crystalline Hf₃Nb gate on amorphous HfO₂ / r2SCAN with HSE06 band edges (remark: a learned potential made the glass; doubtful) / hole barrier: 4.233 eV
amorphous Al₀.₉Si₀.₁O₀.₉₄N₀.₄/4H-SiC insulator-semiconductor interface / r2SCAN with hybrid band edges (remark: a learned potential made the glass) / hole barrier: 1.551 eV
amorphous Nb0.9In0.1O2.4 on 4H-SiC / r2SCAN with hybrid band edges (remark: a learned potential made the glass) / hole barrier: 2.291 eV
largely disordered BaMg gate on amorphous Al₂O₃, interfacial oxygen 2 nm⁻² / r2SCAN with HSE06 band edges (remark: a learned potential made the glass; doubtful) / hole barrier: 5.456 eV
amorphous Hf0.6Si0.4O2 on GaN / r2SCAN with hybrid band edges (remark: a learned potential made the glass) / hole barrier: 1.315 eV
amorphous Hf0.7Nd0.3O1.35N0.34 on 4H-SiC / r2SCAN with hybrid band edges (remark: a learned potential made the glass; 4f levels left out) / hole barrier: 1.303 eV
amorphous Ga0.9Y0.1O1.5 on 4H-SiC / r2SCAN with hybrid band edges (remark: a learned potential made the glass) / hole barrier: 2.473 eV
amorphous La₀.₈Al₀.₂O₁.₂₉N₀.₁₄/GaN insulator-semiconductor interface / r2SCAN with hybrid band edges (remark: a learned potential made the glass) / hole barrier: -0.653 eV